Calculated properties

formula & space group & system & functional & remark & result \\
\hline
Fe$_{40}$Ni$_{40}$B$_{20}$ glass & - & - & r²SCAN & a learned potential made the glass & harmonic heat capacity (100 K) 0.237 J/(g K); harmonic heat capacity (150 K) 0.332 J/(g K); harmonic heat capacity (200 K) 0.390 J/(g K); harmonic heat capacity (250 K) 0.426 J/(g K); harmonic heat capacity (300 K) 0.449 J/(g K); harmonic heat capacity (400 K) 0.476 J/(g K) \\
Pd2ZnAl & P4/mmm & - & r²SCAN & - & unscreened plasma energy of free electrons 7.47 eV; least unscreened plasma energy over polarisations 7.32 eV; lowest plasmon 16.53 eV; plasmonic quality −ε1/ε2 at 633 nm 2.5; sunlight absorbed by an opaque piece 24 %; daylight through a 10 nm film 59 % \\
In0.1875Al0.6875Ga0.125N/Al0.25Ga0.75N on GaN(10−10) & - & - & HSE06 + SOC & this method failed a lab check: barrier for holes & hole barrier from the first layer into the second -0.185 eV \\
La2CoGa6 & Fm-3m & - & r²SCAN & - & states at the Fermi level per eV per atom of its element (La 5d) 0.39; states at the Fermi level per eV per atom of its element (La 4f) 0.066; states at the Fermi level per eV per atom of its element (Co 3d) 0.91; states at the Fermi level per eV per atom of its element (Ga 4s) 0.025; states at the Fermi level per eV per atom of its element (Ga 4p) 0.16 \\
Fm-3m SrO(100) on C2/m Al2O3(100) & - & - & r2SCAN+rVV10 & - & work of separation 0.783 J/m²; shortest distance across 1.90 Å; interface dipole -2.10 eV \\
Cu$_{3}$AuF$_{8}$ & P$\bar{1}$ & - & r²SCAN & - & elastic constant (C11) 55.1 GPa; elastic constant (C12) 37.3 GPa; elastic constant (C13) 18.0 GPa; elastic constant (C22) 108 GPa; elastic constant (C23) 17.8 GPa; elastic constant (C33) 19.3 GPa \\
MgS & R3m & Sc$_{\mathrm{Mg}}$, 3a site, fractional coordinates 0, 0, 0.22, growth limit where the defect forms most readily & r2SCAN with HSE06 band edges & further charges may be stable & formation energy with Fermi level at valence band top (charge +1) -2.19 eV \\
AcBeThN3 & P21/m & - & r²SCAN & - & energy above hull 17 meV/atom; cohesive energy 6.07 eV/atom; density 8.80 g/cm³; formation energy with spin-orbit coupling -1.468 eV/atom \\
Rb$_{2}$CrF$_{5}$ & P4/mmm & O$_{\mathrm{F}}$ (2-fold site), 1 out of 20 & r²SCAN & - & lattice constant a 6.219 Å; lattice constant c 3.841 Å; mean distance from the doped site to its 2 nearest neighbours 1.814 Å; change in volume per atom -0.907 % \\
Rb$_{4}$NaCr$_{3}$Br$_{12}$ & Im$\bar{3}$m & - & r2SCAN+U+rVV10 & - & magnetisation 0.22 T; spin polarisation at Fermi level 100 % \\
HfZrO$_{4}$ & Pc & La$_{\mathrm{Zr}}$–Si$_{\mathrm{Hf}}$, ordered alloy structure & r²SCAN & - & binding energy (positive if they attract) (La_Zr(-1) + Si_Hf(+1) → La_Zr–Si_Hf(0)) 0.81 eV; binding energy (positive if they attract) (La_Zr(-1) + Si_Hf(0) → La_Zr–Si_Hf(-1)) 0.82 eV \\
WTiSe$_{3}$Te & P3m1 & -1.5% isotropic strain within the (0001) plane & rVV10 & - & lowest optical phonon at the zone centre (negative if imaginary) 12.63 cm⁻¹ \\
BaTiO3 & Amm2 & K on Ba's site, in the growth that favours it most & r2SCAN with HSE06 band edges & further charges may be stable; By its imaginary polar vibration the perfect crystal would distort at 0 K, and these numbers are for the undistorted form & formation energy with Fermi level at valence band top (charge -1) 1.91 eV \\
UAl$_{4}$ & Imma & - & r²SCAN & - & bulk modulus 87 GPa \\
SbSeCl & Cmc2$_{1}$ & - & LDA & - & volume 26.3 Å³ per atom \\
Ba$_{5}$SrO$_{6}$ & C2/m & - & HSE06 & doubtful & mean electron effective mass 0.50 electron masses \\